Calculated properties

According to r2SCAN meta-GGA, monoclinic Ba2LaAg2 (P21/m) has a V/N of 36.6 Å^3/atom.

According to MS-B86bl, cubic Y6AlGaN2 (Fm-3m) has a V/N of 21.7 Å^3/atom.

At the r2SCAN+rVV10 level, orthorhombic Rb2PbBr3Cl (Immm) shows a V/N of 40.0 Å^3/atom.

At the DFT (PBEsol) level, tetragonal CsHfSb (P4/nmm) shows a V/N of 43.2 Å^3/atom.